Computed values

rhombohedral BaSrCr₂O₈ [R3̄] by DFT-r2SCAN -> high-frequency dielectric constant 3.29, ionic contribution to the dielectric constant 6.61, refractive index (RI) 1.81, birefringence 0.069, reflectance R (hν < E_g) 0.084, clamped-ion polarisability 19.0 Å³ per formula unit
monoclinic Cu₂ScAlO₄ [C2/m] by DFT-r2SCAN -> mass per unit volume 4.85 g cm⁻³, E_hull (compound itself excluded from the hull) 45 meV atom⁻¹, cohesion energy 5.75 eV atom⁻¹
TaPd14Cu [P4/mmm], neutral Cu-on-Pd antisite (site 3 of 5), 32-atom cell by DFT-HSE06 -> density of states within about 0.4 eV of the Fermi energy 0.609 states/eV per atom
monoclinic C₈H₈O₂ [P2₁/c], point defect N_O, site 4e at 0.24 0.72 0.47, in equilibrium with the phases into which the crystal would decompose by r2SCAN+rVV10 with HSE06 band edges -> formation energy (E_F = E_g/2) 1.98 eV
orthorhombic CsKZnSiTe₄ [I222] by PET-OMat-S+D3(BJ) (machine-learned potential) -> average volume per atom 33.3 Å³/atom
SrGe2O5 [P-1], (100) surface, ending in O over Sr, from the bulk band edges by DFT-HSE06 -> VBM depth below vacuum 8.59 eV
PbGaF5 [I4/m] by DFT-r2SCAN -> d_NN(Ga–F) 1.84 Å, d_NN(Pb–F) 2.33 Å
monoclinic NaPbH [P2₁/m] by DFT-PBEsol -> bulk modulus K 17 GPa
tetragonal ThOS [P4/nmm], at 300 K by DFT-r2SCAN -> phonon thermal conductivity (κ_ph) 10 W/m·K, isotopically pure lattice thermal conductivity 10 W/m·K, lattice thermal conductivity including grain-boundary scattering (100 nm grains) 6.1 W/m·K, lattice heat diffusivity 5.0 mm²/s, C_V/V 2.03 MJ/(m³ K), C_v-weighted anharmonic phonon linewidth as % of frequency 1.4
tetragonal AgCuIn₂Te₄ [I4̄] by r2SCAN+rVV10 -> average self-force constant of Ag 55 N/m, average self-force constant of Cu 63 N/m, average self-force constant of In 112 N/m, average self-force constant of Te 115 N/m
tetragonal Zr₅Ru₃ [P4/mmm], -2.25% uniaxial strain along [110] by DFT-PBEsol -> lowest zone-center optical phonon frequency (negative if imaginary) 60.23 cm⁻¹
hexagonal LiCaSn(112̄0) [P6̄m2], 9.7 Å film by WC (remark: doubtful: it includes the strain energy of another functional's geometry) -> surface formation energy 0.87 J m⁻²
NaCdAsO4 [I-4] by DFT-PBEsol -> Debye temperature from elastic wave velocities 251.3 K
triclinic K₂AgSnCl₈ [P1̄] by r2SCAN+rVV10 -> number of electrons in occupied 3p states per K atom 6.0, occupied K 3p band center relative to the valence band maximum -11.75 eV, number of electrons in occupied 4d states per Ag atom 9.5, occupied Ag 4d band center relative to the valence band maximum -3.07 eV, number of electrons in occupied 5s states per Sn atom 1.1, occupied Sn 5s band center relative to the valence band maximum -8.52 eV
hexagonal Sc₃GaN₂(101̄1) [P6₃/mmc] by r2SCAN+rVV10 -> surface formation energy 1.78 J m⁻²
MnFe3O5 [Cmcm], at 600 K by r2SCAN+U -> lattice thermal conductivity κ_L of an individual 100 nm crystallite along the a axis 3.4 W/m·K, κ_L along b in a single 100 nm grain 2.2 W/m·K, intragrain lattice thermal conductivity along c for a grain size of 100 nm 2.1 W/m·K
monoclinic AgAuGa₂O₄ [C2] by DD-PBE0 -> calculated minimum vertical band gap 2.745 eV
hexagonal Sc₆CoSb₂ [P6̄2m] by r2SCAN+rVV10 -> bulk modulus K 80 GPa
monoclinic AuSn₄InSb₄ [P2], at 4.5 GPa by DFT-HSE06 -> density of states within about 0.2 eV of the Fermi energy 0.412 states/eV per atom
triclinic AgRu₂(P₂O₇)₂ [P1̄] by DFT-r2SCAN -> magnetic moment per atom 0.14 Bohr magnetons per atom
tetragonal BaSr₂Ca₂F₁₀ [I4/mmm] by DFT-r2SCAN -> avg. Bader vol. (Ba) 23.1 Å³, avg. Bader vol. (Sr) 16.1 Å³, avg. Bader vol. (Ca) 12.0 Å³, avg. Bader vol. (F) 15.4 Å³
trigonal TlGeBiI₆ [P312] by r2SCAN+D3(BJ) (remark: doubtful: it includes the strain energy of another functional's geometry) -> ΔH_f -0.72 eV atom⁻¹
tetragonal NbAs(101)/cubic HfO₂(111) junction by r2SCAN+rVV10 (remark: this method failed a lab check: work of separation) -> separation work 1.37 J m⁻²
tetragonal HfTi₄N₄ [I4/m] by DFT-r2SCAN -> plasma energy 4.06 eV, r.m.s. Fermi speed 3.89 ×10⁵ m/s, resistivity–mean free path product (ρλ) 12.3 ×10⁻¹⁶ Ω m², lowest Drude plasma frequency 3.84 eV, max. plasma freq. 4.48 eV, figure of merit ρλ along the optimal transport axis 10.6 ×10⁻¹⁶ Ω m²